DFT results

Compound, Space group, System, Theory, Remark, Result
Sc₃IrIn₃Si₂, P-62m, -, r2SCAN, -, imaginary part of the interband dielectric function at 0.5 eV 9.3; imaginary part of the interband dielectric function at 0.75 eV 7.1; imaginary part of the interband dielectric function at 1 eV 16; imaginary part of the interband dielectric function at 1.25 eV 19; imaginary part of the interband dielectric function at 1.5 eV 20; imaginary part of the interband dielectric function at 2 eV 20
"Fd-3m ZnAl2S4(100) on R-3m B(01-12), fit 2", -, -, r2SCAN+rVV10, -, work of separation 2.74 J/m2; minimum interfacial distance 1.95 Å; interface dipole 0.857 eV
Na₄ZnO₃, Cc, -, r2SCAN shifted to the HSE06 gap, -, principal index of refraction at λ = 589 nm with vibration direction 4° from c 1.73; n_b(589 nm) 1.77; refractive index n for 589 nm light polarised nearly normal to the b–c plane 1.82
Mg₂RuPtCu₄, I4/mmm, -, SevenNet-l3i5 (machine-learned potential), -, heat of formation -0.09 eV/atom
CsTaAsPO8, Cm, -, r2SCAN, doubtful: the cell and its end members may not have kept one structure, ΔE_mix vs. C2/m CsTaP₂O₈ and C2/m CsTaAs₂O₈ 4.643 meV atom⁻¹
CaIr₂In₃, Cmcm, -, r2SCAN, -, closest Ir–In contact distance 2.70 Å; closest Ca–Ir contact distance 3.13 Å
Ba2YScS5, Cmc21, at 600 K, r2SCAN+rVV10, -, lattice thermal conductivity 1.2 W/m-K; isotopically pure κ_ph 1.2 W/m-K; κ_lat (grain size 100 nm) 1.0 W/m-K; phonon thermal diffusivity D_ph 0.77 mm²/s; constant-volume heat capacity 1.56 MJ/(m³ K); anharmonic phonon line width in % of frequency (heat-capacity-weighted average) 4.5
ZnVO₃, Pnma, -, r2SCAN+U, -, square root of the per-axis mean-square displacement (MSD) of Zn at 0 K 0.044 Å; square root of the per-axis mean-square displacement (MSD) of V at 0 K 0.038 Å; square root of the per-axis mean-square displacement (MSD) of O at 0 K 0.054 Å
MgCd₂ZnSe₄, I-4, Mg vacancy, r2SCAN+rVV10 with HSE06 band edges, further charges may be stable, "zero-phonon line energy E_ZPL for capture of an electron by the defect with charge -1 1.00 eV; relaxation energy E_rel (electron capture, initial charge -1) 0.49 eV; mean phonon energy of the q → q − 1 electron-capture transition with q = -1 15 meV; lower bound on the electron–phonon coupling strength (Huang–Rhys S) for electron capture at defect charge -1 33.7; classical ΔE_b for nonradiative electron capture at charge -1 0.13 eV; emission peak energy for radiative electron capture in charge state -1 0.50 eV"
MgTiCu₂, P4/mmm, -, r2SCAN, -, worst-axis resistivity scaling figure of merit ρ_0 × λ 17.0 ×10⁻¹⁶ Ω m²
Sr₂CuAsN, P2₁/m, -, r2SCAN, -, worst-axis resistivity scaling figure of merit ρ_0 × λ 353 ×10⁻¹⁶ Ω m²
beta-sodium metagallate, -, O self-interstitial, r2SCAN with HSE06 band edges, -, "E_ZPL (hole capture, initial charge -1) 3.32 eV; reorganization energy for hole capture by the q = -1 defect 2.61 eV"